Computed values

| formula | space group | case | theory | remark | result |
|---|---|---|---|---|---|
| YBaSe2F | #123 | - | mBEEF | - | heat of formation -2.8 eV atom⁻¹ |
| ordered K0.5Na0.5AgI2 | #23 | - | r²SCAN+rVV10 shifted to the HSE06 gap | - | static index of refraction (electronic only) 2.01; high-frequency dielectric constant 4.06; 589 nm refractive index 2.11; long-wavelength birefringence 0.163; birefringence at 589 nm 0.188; reciprocal dispersive power 15 |
| sulvanite Cu3VS4 | P-43m | Mg on Cu's site | r²SCAN with HSE06 band edges | - | 0–0 transition energy for hole capture starting from charge state 0 1.05 eV; Franck–Condon shift for hole capture at charge 0 0.07 eV; emission peak energy for radiative hole capture in charge state 0 0.98 eV; emission FWHM at 300 K for hole capture in charge state 0 0.14 eV |
| InKCs2H6 | #225 | - | r²SCAN | - | E_above_hull 0.0 meV per atom; E_coh per atom 2.08 eV atom⁻¹; mass per unit volume 3.68 g/cm³ |
| Co2FeScC | #123 | - | SOGGA | - | volume 11 Å^3/atom |
| C15H13Cl2NOS | P-1 | - | r²SCAN + spin-orbit coupling | - | magnitude of the valence-band spin splitting 0.00 meV; k-linear spin-splitting coefficient of the valence band 0.00 eV Å; spin-splitting energy ΔE (CB) 0.00 meV; CB spin-splitting coefficient α 0.00 eV Å |
| ordered SnSe0.2S0.8 | #12 | - | r²SCAN + spin-orbit coupling | The undoped crystal's own electrons and holes change the coefficient by 10 μV/K or more up to 10¹⁹ per cm³ at 300 K, up to 10²⁰ at 600 K and up to 10²⁰ at 900 K, and the second set's often at heavier doping and lower temperature too. Those values, of which some even have their sign reversed, hang on the gap, and on giving electrons and holes the same relaxation time. r2SCAN usually makes a gap too narrow. HSE06 gives these bands a gap of 0.13 eV | thermoelectric power of the undoped crystal along its least conducting principal axis at 300 K -41 μV K⁻¹; thermoelectric power of the undoped crystal along its least conducting principal axis at 600 K -30 μV K⁻¹; thermoelectric power of the undoped crystal along its least conducting principal axis at 900 K -16 μV K⁻¹ |
| CaSn3 | Pm-3m | - | r²SCAN | - | main component Vzz of the EFG tensor at Ca 0.00 ×10²¹ V/m²; main component Vzz of the EFG tensor at Sn 12.8 ×10²¹ V/m²; EFG asymmetry parameter η at the Sn site 0.00 |
| CoCrAs2 | #164 | - | r²SCAN | - | closest Co–As contact distance 2.41 Å; closest Cr–As contact distance 2.56 Å |
| Re4LaGeSi | #38 | - | r²SCAN | - | ρλ along the worst axis 52.4 ×10⁻¹⁶ Ω m² |
| D023 Al3Hf | - | - | r²SCAN | - | density of states at the Fermi energy 0.27 per eV per atom |
| ErCo(CN)6·4H2O | Cmcm | - | r²SCAN+rVV10 | - | per-atom electron population of the occupied O(2p) states 5.0; mean energy of the filled oxygen 2p states measured from the valence band edge -3.64 eV; per-atom electron population of the occupied N(2p) states 3.6; mean energy of the filled nitrogen 2p states measured from the valence band edge -2.31 eV; per-atom electron population of the occupied H(1s) states 0.4; mean energy of the filled hydrogen 1s states measured from the valence band edge -6.74 eV |
| AlGa2La8 | #71 | - | r²SCAN | - | hyperbolic bandwidth 0.00 eV; interband ε2 averaged over 800–2500 nm 53 |
| In3PtPd2Mg3 | #189 | - | r²SCAN | - | main component Vzz of the EFG tensor at Mg -1.29 ×10²¹ V/m²; EFG asymmetry parameter η at the Mg site 0.27; magnitude of CQ(Mg) 6.23 MHz; max. NQR freq. (Mg) 1.84 MHz; main component Vzz of the EFG tensor at In 5.05 ×10²¹ V/m²; EFG asymmetry parameter η at the In site 0.51 |
| cubic CoSi2 (110) deposited on tetragonal HgCdTe2 (112) [zincblende (110)] | - | - | r²SCAN+rVV10 | - | minimum distance across the interface d_min 2.44 Å; interfacial dipole energy 0.472 eV |
| GeTeO5 | #14 | - | r²SCAN+rVV10 | - | mass per unit volume 6.46 g/cm³; formation energy with respect to competing phases 105 meV per atom; E_coh per atom 4.26 eV atom⁻¹ |